Computed values

Crystal	Symmetry	Case	Method	Result
orthorhombic ordered InTe₀.₅S₀.₅	Pmn2₁	+2% uniaxial deformation along [001]	DFT-r2SCAN	minimum optical phonon frequency ω_min at the Γ point (imaginary modes negative) 35.86 cm^-1; ε∞ (isotropic average) 10.26; mean long-wavelength refractive index 3.202
ML MoTe₂ contacted by ZrSiSe	-	-	r²SCAN+rVV10	unrelaxed work of separation W_sep 0.301 J m⁻²; interlayer distance 3.58 Å; contact work function 4.88 eV; VL shift on addition of the two-dimensional layer -0.0260 eV
Co2Cu3Al3	Pmmm	-	DFT-PBEsol	E_f -0.22 eV per atom
Cr4ZnGeC2	P-6m2	-	DFT-r2SCAN	ħω_p 2.89 eV; root-mean-square Fermi velocity 2.93 ×10⁵ m/s; ρ0λ product 21.4 ×10⁻¹⁶ Ω m²; ωp,min 1.25 eV; maximum Drude plasma frequency 3.43 eV; resistivity–mean free path product along the best axis 15.7 ×10⁻¹⁶ Ω m²